Computed values

With r²SCAN, we obtain for Zn₅Pd₄Sr₂ [Fmmm] an electronic density of states at the Fermi level N(EF) of 0.29 per eV per atom.